LDA predicts that trigonal strontium magnesium nitride (SrMg2N2) (space group P-3m1, #164) has a theoretical smallest direct gap of 1.689 eV.
PBE gives tetragonal AlB2P2As (space group I-4m2, #119) a theoretical smallest direct gap of 0.695 eV.
LDA predicts that trigonal In6Ga2Se5S3 (space group P3m1, #156) (+1.5% uniaxial strain along [1-100]) (remark: doubtful: the gap is so narrow that the bands may be crossed or inverted) has a theoretical smallest direct gap of 0.144 eV.
HSE06 gives cubic titanium rhodium antimonide (TiRhSb) (space group F-43m, #216) (on the lattice of TiCoSb) a theoretical smallest direct gap of 2.759 eV.
Measurements on AlN (P63mc) find a band gap of 6.2 eV (adamantine, 300 K). HSE06 gives wurtzite AlN (space group P63mc, #186) a theoretical smallest direct gap of 5.540 eV.
GLLB-SC predicts that monoclinic Ge3SiO8 (space group P2/m, #10) (-0.8% uniaxial strain along [001]) has a theoretical smallest direct gap of 3.812 eV.
LDA predicts that 3R-CuInO2 (at 3 GPa) has a theoretical smallest direct gap of 0.822 eV.
LDA predicts that CuAu-I GaAlAs2 has a theoretical smallest direct gap of 0.885 eV.
GW (G0W0 from PBE) predicts that CaC2-type BaO2 (+4.5% shear strain between [110] and [001]) has a theoretical smallest direct gap of 3.923 eV.
PBE0@PBE predicts that antifluorite Na2S (space group Fm-3m) (+1.5% biaxial strain in the (110) plane) has a theoretical smallest direct gap of 4.085 eV.
GW (G0W0 from PBEsol) gives tetragonal gallium aluminum arsenide (GaAl2As3) (space group I-4m2, #119) a theoretical smallest direct gap of 2.050 eV.
HSE06 gives a 2D sheet of zirconium sulfide (ZrS2) (two layers, parallel, S over S) a theoretical smallest direct gap of 2.526 eV.